Crystal  Space group  Theory  Result
Ta₅Nb₂Co₆  R-3m, No. 166  r²SCAN  intraband plasma frequency 1.88 eV; square root of the mean-square Fermi velocity 1.40 ×10⁵ m/s; product of electrical resistivity ρ and carrier mean free path λ 21.3 ×10⁻¹⁶ Ω m²; plasma frequency along the direction where it is lowest 1.85 eV; ħω_p (max) 1.93 eV; ρ0λ along the best axis 20.4 ×10⁻¹⁶ Ω m²
La2Pd3CuP4  P-4m2  r²SCAN  intraband plasma frequency 3.38 eV; square root of the mean-square Fermi velocity 5.43 ×10⁵ m/s; product of electrical resistivity ρ and carrier mean free path λ 24.9 ×10⁻¹⁶ Ω m²; plasma frequency along the direction where it is lowest 2.45 eV; ħω_p (max) 3.75 eV; ρ0λ along the best axis 20.3 ×10⁻¹⁶ Ω m²
ZrRh₇  Fm-3m, No. 225  r²SCAN  intraband plasma frequency 6.63 eV; square root of the mean-square Fermi velocity 5.37 ×10⁵ m/s; product of electrical resistivity ρ and carrier mean free path λ 6.32 ×10⁻¹⁶ Ω m²
Ni₈Si₂P  C2/m, No. 12  r²SCAN  intraband plasma frequency 3.79 eV; square root of the mean-square Fermi velocity 4.00 ×10⁵ m/s; product of electrical resistivity ρ and carrier mean free path λ 14.4 ×10⁻¹⁶ Ω m²; plasma frequency along the direction where it is lowest 2.46 eV; ħω_p (max) 5.07 eV; ρ0λ along the best axis 8.62 ×10⁻¹⁶ Ω m²